Computed values

Crystal  Symmetry  System  Method  Result
LaYGa2Si2 (lanthanum yttrium gallium silicide)  P-3m1  -  PET-OMat-S (machine-learned potential)  lowest Γ-point phonon frequency excluding acoustic modes (imaginary reported as negative) 104.0 cm^-1
LaMnSbO6  P312  -3% biaxial strain in the (10-10) plane  r2SCAN meta-GGA  lowest Γ-point phonon frequency excluding acoustic modes (imaginary reported as negative) 111.1 cm^-1
Nb-Au compound NbAu3  P4/nmm  on the lattice of VAu3  r2SCAN meta-GGA  lowest Γ-point phonon frequency excluding acoustic modes (imaginary reported as negative) -128.7 cm^-1
Cu2CdGeSSe3  Cm  -  PET-MAD-S 1.6 (machine-learned potential)  lowest Γ-point phonon frequency excluding acoustic modes (imaginary reported as negative) 48.36 cm^-1
Sr-Mg-Sc-Pt compound SrMgScPt2  I-4m2  on the lattice of SrMgTiPt2  HSE06 hybrid DFT  lowest Γ-point phonon frequency excluding acoustic modes (imaginary reported as negative) 93.71 cm^-1
Al2BAs3  I-4m2  -1.5% biaxial strain in the (001) plane  r2SCAN meta-GGA  lowest Γ-point phonon frequency excluding acoustic modes (imaginary reported as negative) 92.20 cm^-1; direction-averaged lattice contribution to the thermal conductivity at room temperature 52.11 W/m·K; κ_lat ⊥ c at room temperature 58.62 W/m·K; lattice thermal conductivity (κ_xx + κ_yy + κ_zz)/3 at room temperature with one isotope per element 52.55 W/m·K
Ag2Ga2S3Te  C2  -3% biaxial strain in the (001) plane  HSE06 hybrid DFT  lowest Γ-point phonon frequency excluding acoustic modes (imaginary reported as negative) 26.85 cm^-1
Pd2InF8 (palladium indium fluoride)  C2/m  -  DFT (PBEsol)  lowest Γ-point phonon frequency excluding acoustic modes (imaginary reported as negative) 55.73 cm^-1
K2TlAsCl6  R3  -  r²SCAN+D4  lowest Γ-point phonon frequency excluding acoustic modes (imaginary reported as negative) 46.49 cm^-1; mean clamped-ion dielectric constant 3.627; mean long-wavelength refractive index 1.904
Ti-Ta compound TiTa5  C2/m  -  MACE-MPA-0 (machine-learned potential)  lowest Γ-point phonon frequency excluding acoustic modes (imaginary reported as negative) 65.02 cm^-1
In3Al2N5  I-4m2  -  r2SCAN meta-GGA  lowest Γ-point phonon frequency excluding acoustic modes (imaginary reported as negative) 87.89 cm^-1; direction-averaged lattice contribution to the thermal conductivity at room temperature 58.17 W/m·K; κ_lat ⊥ c at room temperature 71.38 W/m·K; lattice thermal conductivity (κ_xx + κ_yy + κ_zz)/3 at room temperature with one isotope per element 58.54 W/m·K
ordered Cd0.25Hg0.75Te  P-4m2  -  WC  lowest Γ-point phonon frequency excluding acoustic modes (imaginary reported as negative) 24.47 cm^-1